DFT results

1. Hf2AlO (space group P63/mmc): r2SCAN meta-GGA unit cell volume 122.9 Å³, number of formula units Z 2
2. Ir3PdFe3 (space group R3): DFT (PBEsol) unit cell volume (hexagonal axes) 275.1 Å³, number of formula units Z 3, volume per atom 13.10 Å³
3. trigonal copper aluminum ditelluride (space group P3m1, No. 156): PET-OMAD-S (machine-learned potential) volume of the conventional unit cell 108.5 Å³, number of formula units Z 1
4. AgAu5 (space group P-1): DFT (PBEsol) volume of the unit cell (Z = 1) 101.6 Å³
5. tetragonal CrSeO6 (space group P4/mmm, No. 123): LAK conventional cell volume 92.66 Å³, number of formula units Z 1, volume per atom 11.58 Å³
6. orthorhombic NbTaMo4 (space group Cmm2, No. 35): DFT (PBEsol) unit-cell volume 191.8 Å³, number of formula units Z 2, volume per atom 15.98 Å³
7. orthorhombic BiGaPAs (space group Pmm2, No. 25): DFT (PBEsol) unit cell volume 108.4 Å³, number of formula units Z 1
8. monoclinic Ca3InGa3 (space group C2/m, No. 12): r2SCAN meta-GGA unit cell volume 710.4 Å³, number of formula units Z 4, volume per atom 25.37 Å³